formula & space group & case & theory & remark & result \\
\hline
orthorhombic molybdenum trifluoride (MoF$_{3}$) & Cmcm & (1 1 0)-oriented surface & r2SCAN+U & - & surface ionization energy 7.84 eV \\
rhombohedral ThPuCl$_{6}$ & R-3 & - & r2SCAN+rVV10 & - & energy above hull 103 meV/atom; cohesive energy 4.65 eV/atom; density 4.68 g/cm³; formation energy with spin-orbit coupling -2.366 eV/atom \\
BaLaNi2As2 & P-3m1 & - & DFT (r2SCAN) & - & electrons per atom (filled shells, Ba 5p) 6.0; band centre from the Fermi level (filled shells, Ba 5p) -13.57 eV; electrons per atom (filled shells, La 5d) 2.1; electrons per atom (filled shells, La 4f) 0.2; band centre from the Fermi level (filled shells, La 4f) -1.58 eV; electrons per atom (filled shells, Ni 3d) 9.0 \\
tetragonal PtPd$_{4}$Zn$_{5}$ & P4/mmm & - & DFT (r2SCAN) & - & formation energy -0.59 eV/atom \\
tetragonal ScTiZnAl & I-4m2 & - & DFT (r2SCAN) & - & states at the Fermi level per eV per atom of its element (Sc 3d) 0.46; states at the Fermi level per eV per atom of its element (Ti 3d) 0.62; states at the Fermi level per eV per atom of its element (Zn 3d) 0.009; states at the Fermi level per eV per atom of its element (Al 3p) 0.18 \\
cubic LiAl$_{7}$ & Fm-3m & - & DFT (r2SCAN) & - & resistivity at 300 K 4.8 μΩ cm \\
monoclinic silver zinc phosphate (AgZnPO$_{4}$) & P2$_{1}$/c & - & DFT (r2SCAN) & - & elastic constant (C11) 79.6 GPa; elastic constant (C12) 51.4 GPa; elastic constant (C13) 53.7 GPa; elastic constant (C22) 101 GPa; elastic constant (C23) 69.8 GPa; elastic constant (C33) 107 GPa \\
CoSbS & Pbca & - & DFT (r2SCAN) & - & Frohlich mass (hole) 0.51 m_e; Frohlich mass (electron) 0.59 m_e \\
monoclinic Mn$_{3}$Al$_{2}$Ge & C2/m & spin-unpolarized & DFT (r2SCAN) & - & theoretical band gap 0.00 eV \\
hexagonal WMoTe$_{3}$Se & P-6m2 & absolute temperature 300 K & r2SCAN+rVV10 & - & frequency below which heat is carried in 100 nm grains (50%) 68 cm-1; frequency below which heat is carried in 100 nm grains (90%) 107 cm-1 \\
tetragonal CaMgF$_{4}$ & I4$_{1}$/a & - & DFT (PBEsol) & - & formation energy -3.70 eV/atom \\
orthorhombic Sr$_{2}$ZnIn$_{2}$ & Amm2 & - & DFT (r2SCAN) & - & width of hyperbolic range 0.00 eV; mean interband ε2 from 800 to 2500 nm 29 \\
monoclinic Mn$_{2}$P$_{2}$S$_{7}$ & C2 & absolute temperature 300 K & DFT (r2SCAN) & - & lattice thermal conductivity (a) 2.4 W/(m K); lattice thermal conductivity (b) 1.9 W/(m K); lattice thermal conductivity (c) 2.2 W/(m K) \\
tetragonal MgPt$_{4}$Zn$_{8}$ & I4/mmm & - & DFT (r2SCAN) & - & formation energy -0.44 eV/atom \\
ScAlCr2O6 & R3 & - & r2SCAN+U shifted to the HSE06 gap & - & onset of direct absorption at 1 per μm 4.51 eV; theoretical onset above band gap 0.09 eV; onset of direct absorption at 10 per μm 4.72 eV; direct absorption at 589 nm 0.00 per μm; efficiency of an ideal solar cell 0.5 μm thick by direct absorption 0.0 % \\
theta-alumina & C2/m & Si incorporated on the Al sublattice adjacent to Ga incorporated on the Al sublattice (Si$_\text{Al}$–Ga$_\text{Al}$) & hybrid DFT (HSE06) & - & binding energy (positive if they attract) (Ga_Al(0) + Si_Al(+1) → Ga_Al–Si_Al(+1)) 0.03 eV; binding energy (positive if they attract) (Ga_Al(0) + Si_Al(-1) → Ga_Al–Si_Al(-1)) 0.83 eV \\
tetragonal Sc$_{10}$Ag$_{8}$TlCd & I4/mmm & - & DFT (PBEsol) & - & formation energy -0.31 eV/atom \\
monoclinic xenon tetrafluoride (XeF$_{4}$) & P2$_{1}$/c & - & r2SCAN+rVV10 & - & hole mass (along c) 1.8 m_e; hole mass (along b) 2.9 m_e; hole mass (normal to the bc plane) 14 m_e \\
monoclinic Nd$_{2}$Te$_{4}$O$_{11}$ & C2/c & - & DFT (r2SCAN) & - & electron mass (at 14° from c) 1.0 m_e; electron mass (along b) 3.3 m_e; electron mass (at 14° from the normal to the bc plane) 3.9 m_e \\
rock-salt InTe(100)/ferroelectric orthorhombic ZrO$_{2}$(100) stack & - & - & r2SCAN+rVV10 & this method failed a lab check: work of separation & work of separation 0.558 J/m² \\
α-SrUO$_{4}$(01-12) with a fluorite ThO$_{2}$(111) overlayer & - & - & r2SCAN+rVV10 with HSE06 band edges & - & valence offset (film less substrate) -0.07 eV; conduction offset (film less substrate) 2.60 eV \\
SrTaF7 & P21/m & at 300 K & DFT (r2SCAN) & - & lattice thermal conductivity 1.1 W/(m K); isotopically pure lattice thermal conductivity 1.1 W/(m K); lattice thermal conductivity in 100 nm grains 1.0 W/(m K); lattice thermal diffusivity 0.43 mm²/s; isochoric heat capacity 2.62 MJ/(m³ K); heat capacity weighted anharmonic linewidth percent of frequency 5.3 \\
monoclinic Ba$_{2}$Ga(OH)$_{7}$ & C2/c & - & DFT (r2SCAN) & - & energy above hull 0.0 meV/atom; cohesive energy 4.28 eV/atom; density 4.15 g/cm³ \\
hexagonal SrPdAg$_{4}$ & P-6m2 & - & DFT (r2SCAN) & - & lowest optical phonon at the zone centre (negative if imaginary) 57.16 cm⁻¹ \\
monoclinic Ta$_{2}$O$_{5}$(100)/orthorhombic InGaN$_{2}$(010) [wurtzite (10-10)] stack & - & - & r2SCAN+rVV10 & - & work of separation 1.28 J/m²; shortest distance across 2.12 Å; interface dipole 1.06 eV \\
tetragonal Y$_{3}$Ru$_{2}$Tl & P4/mmm & - & DFT (r2SCAN) & - & theoretical band gap 0.00 eV \\
tetragonal Co$_{2}$NiPdN & P4/mmm & - & r2SCAN + spin-orbit coupling & - & spin magnetisation 0.98 T \\
triclinic Li$_{8}$Ta$_{2}$O$_{9}$ & P-1 & - & DFT (r2SCAN) & - & distance to the next valence band 0.00 eV \\
cubic holmium bismuthide (HoBi) & Fm-3m & - & r2SCAN+rVV10 & - & electrons per atom (filled shells, Ho 5d) 2.0; electrons per atom (filled shells, Bi 6s) 1.6; band centre from the Fermi level (filled shells, Bi 6s) -10.92 eV; electrons per atom (filled shells, Bi 6p) 3.8; band centre from the Fermi level (filled shells, Bi 6p) -2.41 eV \\
GdSc22CrTe12Se24 & Pm & (10-1) surface & r2SCAN+rVV10 & - & surface energy 0.59 J/m2 \\
Ce2AcUO8 & Pmmm & - & r2SCAN+U & - & electrons per atom (filled shells, Ce 5d) 1.3; band centre from the valence band top (filled shells, Ce 5d) -3.83 eV; electrons per atom (filled shells, Ce 4f) 0.8; band centre from the valence band top (filled shells, Ce 4f) -2.30 eV; electrons per atom (filled shells, Ac 6d) 1.1; band centre from the valence band top (filled shells, Ac 6d) -3.47 eV \\
Co2Ag2Cu & - & (001) film, about 11 Å thick (on the ordered crystal's own axes), with In for the outermost Ag & hybrid DFT (HSE06) & - & theoretical band gap 0.00 eV \\